Simulation summary

Crystal; Symmetry; System; Functional; Remark; Result
In0.1875Ga0.8125As/Al0.5625Ga0.4375As0.375P0.625 on GaAs(001); -; -; HSE06+SOC; -; "electron barrier from the first layer into the second 0.235 eV; hole barrier from the first layer into the second 0.579 eV; calculated first layer's gap 1.03 eV; calculated second layer's gap 1.85 eV"
cubic C(111) contacted by cubic Laves phase YNi2(111); -; -; r2SCAN+rVV10 with HSE06 band edges; this method failed a lab check: a barrier's change between two metals on one substrate; "electron barrier 4.14 eV; hole barrier 1.17 eV"
ordered Mg0.25Cd0.75Se; P-43m, #215; point defect Nd_Cd; r2SCAN+rVV10 with HSE06 band edges; 4f levels left out; "transition level above valence band (+1/0) 2.01 eV; transition level below conduction band (+1/0) 0.02 eV"
Sc3BS6; Cmc21, #36; -; r2SCAN shifted to the HSE06 gap; -; "refractive index at long wavelengths 2.67; electronic permittivity 7.15; refractive index at 589 nm 2.90; birefringence at long wavelengths 0.075; birefringence at 589 nm 0.107; onset of direct absorption at 1 per μm 2.64 eV"
CsKCuBr4; P21/m, #11; -; r2SCAN+U+rVV10; -; "electrons per atom (filled shells, Cs 5p) 6.0; band centre from the valence band top (filled shells, Cs 5p) -6.96 eV; electrons per atom (filled shells, K 3p) 6.0; band centre from the valence band top (filled shells, K 3p) -12.29 eV; electrons per atom (filled shells, Cu 3d) 9.4; band centre from the valence band top (filled shells, Cu 3d) -3.48 eV"
Er2GaTe; Cmcm, #63; -; r²SCAN; 4f moments left out; magnetic moment 0.00 μB per atom
ordered In0.5Al0.5Sb; P-4m2, #115; -; r²SCAN; -; volume 32.2 Å³ per atom
KP2TeO8; P-3; -; HSE; -; "calculated least direct gap 2.88 eV; calculated band gap with spin-orbit coupling 1.14 eV"